{"compound": "Ca3La3Au4", "space_group": "Amm2", "method": "DFT-r2SCAN", "theoretical band gap with spin-orbit coupling [eV]": 0.00}
{"compound": "Bi₂FeIrO₈", "space_group": "Cmmm", "method": "r2SCAN+U", "nearest neighbours (Ir–O) [Å]": 1.91, "nearest neighbours (Fe–O) [Å]": 1.98, "nearest neighbours (Bi–O) [Å]": 2.16}
{"compound": "Fr₂O₃Sn", "space_group": "Cmcm", "method": "r2SCAN shifted to the HSE06 gap", "refractive index at long wavelengths": 1.87, "electronic permittivity": 3.49, "refractive index at 589 nm": 1.91, "birefringence at long wavelengths": 0.016, "birefringence at 589 nm": 0.018, "Abbe number": 30}
{"compound": "Ag₃Y₂", "space_group": "Fdd2", "method": "DFT-r2SCAN", "volume [Å³/atom]": 23}
{"compound": "Y2WO3(SeO3)3", "space_group": "P-1", "method": "DFT-r2SCAN", "hole mass (at 26° from the normal to the ac plane) [m_e]": 3.9, "hole mass (at 18° from [10−1]) [m_e]": 6.7, "hole mass (at 16° from [111]) [m_e]": 8.0}
{"compound": "LiS₂Y", "space_group": "R3̄m", "system": "electrons in the conduction band", "method": "r2SCAN with spin–orbit coupling", "Seebeck coefficient at 900 K (doping 1e+18 per cm³) [μV/K]": -666, "Seebeck coefficient at 900 K (doping 1e+19 per cm³) [μV/K]": -468, "Seebeck coefficient at 900 K (doping 1e+20 per cm³) [μV/K]": -274, "Seebeck coefficient at 900 K (doping 1e+21 per cm³) [μV/K]": -108}
{"compound": "AsHgO₃", "space_group": "P3̄1m", "method": "DFT-r2SCAN", "net moment [μB/atom]": 0.0}
{"compound": "Ag₂AlBaTe₄", "space_group": "I4̄2m", "method": "r2SCAN+rVV10", "unscreened plasma energy of free electrons [eV]": 1.92, "least unscreened plasma energy over polarisations [eV]": 1.52, "lowest plasmon [eV]": 12.84, "sunlight absorbed by an opaque piece [%]": 74, "daylight through a 10 nm film [%]": 68, "width of hyperbolic range [eV]": 0.00}
{"compound": "ordered LaIn₀.₅Al₀.₅", "space_group": "Imm2", "method": "DFT-r2SCAN", "plasma frequency [eV]": 3.58, "rms Fermi velocity [×10⁵ m/s]": 5.85, "resistivity times mean free path [×10⁻¹⁶ Ω m²]": 23.2, "lowest plasma frequency [eV]": 3.36, "highest plasma frequency [eV]": 3.86, "resistivity times mean free path along best axis [×10⁻¹⁶ Ω m²]": 22.4}
{"compound": "CuIn₃P₂S₂", "space_group": "P4̄m2", "system": "temp. 600 K", "method": "DFT-r2SCAN", "frequency below which heat is carried in 100 nm grains (50%) [cm-1]": 49, "frequency below which heat is carried in 100 nm grains (90%) [cm-1]": 96}
{"compound": "baddeleyite (O₂Zr)", "system": "Ti–Sr defect pair (Ti_Zr–Sr_Zr)", "method": "DFT-HSE06", "binding energy (positive if they attract) (Fermi level at mid-gap) [eV]": 0.51, "binding energy (positive if they attract) (Fermi level at the conduction band's bottom) [eV]": -0.23}
{"compound": "Ac₃O₇W", "space_group": "Cmcm", "method": "r2SCAN+U", "nearest neighbours (W–O) [Å]": 1.98, "nearest neighbours (Ac–O) [Å]": 2.41}